Simulation summary

We ran r2SCAN+rVV10 on YFeBr in P-3m1 (remark: the magnetic order is undecided) and found that its total spin moment per formula unit is 1.17 μB.
We ran DFT (r2SCAN) on Y$_{5}$Sn$_{4}$ in Cmce and found that its total spin moment per formula unit is 0.00 μB.
When YNiAl$_{4}$ in Cmcm is calculated with DFT (r2SCAN), the total spin moment per formula unit is 0.00 μB.
When Ca$_{2}$WPN$_{5}$ in Ima2 is calculated with DFT (r2SCAN), the total spin moment per formula unit is 0.00 μB.
When BaAl$_{4}$ in I4/mmm is calculated with r2SCAN+rVV10, the total spin moment per formula unit is 0.00 μB.
We ran DFT (PBEsol) on CuCoO$_{2}$ in P6$_{3}$/mmc and found that its total spin moment per formula unit is 0.00 μB.
We ran DFT (r2SCAN) on MgPd$_{2}$Sb in I4/mmm and found that its total spin moment per formula unit is 0.00 μB.
When MnZn$_{2}$O$_{3}$ in Immm is calculated with PBE+U, the total spin moment per formula unit is 0.00 μB.
When BaAl$_{2}$Sb$_{2}$O$_{7}$ in R32 is calculated with r2SCAN+rVV10, the total spin moment per formula unit is 0.00 μB.
When Ni$_{3}$Sn(PO$_{4}$)$_{4}$ in Pm is calculated with r2SCAN+U, the total spin moment per formula unit is 4.00 μB.
We ran DFT (r2SCAN) on Mn13Ge2 in C2/m and found that its total spin moment per formula unit is 0.00 μB.
When SiO$_{2}$ in P2$_{1}$ is calculated with DFT (r2SCAN), the total spin moment per formula unit is 1.00 μB.
When NaErF$_{4}$ in I4$_{1}$/amd is calculated with DFT (r2SCAN) (remark: 4f moments left out), the total spin moment per formula unit is 0.00 μB.
We ran r2SCAN0 on calcite-type FeBO$_{3}$ (remark: in its own antiferromagnetic order) and found that its total spin moment per formula unit is 0.00 μB.
When EuAgSeF in P4/nmm is calculated with hybrid DFT (HSE06), the total spin moment per formula unit is 7.0 μB.
When AlTe in R-3m is calculated with HSE06+D3, the total spin moment per formula unit is 0.00 μB.
We ran r2SCAN+U on Gd$_{3}$CuO$_{6}$ in P-1 and found that its total spin moment per formula unit is 0.00 μB.
When LaCo2Pt3 in P6/mmm is calculated with DFT (PBE), the total spin moment per formula unit is 0.00 μB.
When Sr(ClO$_{4}$)$_{2}$ in Fddd is calculated with r2SCAN+rVV10, the total spin moment per formula unit is 0.00 μB.
We ran DFT (LDA) on U$_{2}$SbN$_{2}$ in P-3m1 (remark: another spin order may be lower) and found that its total spin moment per formula unit is 1.00 μB.
When RhCo3C in Pm-3m is calculated with SCAN+rVV10 (remark: another spin order may be lower), the total spin moment per formula unit is 6.42 μB.
We ran r2SCAN+U on Li$_{4}$Ni$_{3}$Fe$_{3}$Sn$_{2}$O$_{16}$ in Cm and found that its total spin moment per formula unit is 12.00 μB.
We ran DFT (PBE) on CuCo3 in R-3m (remark: other calculations of this phase find no net moment) and found that its total spin moment per formula unit is 4.84 μB.
When Cs2Cu4ClF11 in P2/c is calculated with DFT (r2SCAN), the total spin moment per formula unit is 0.00 μB.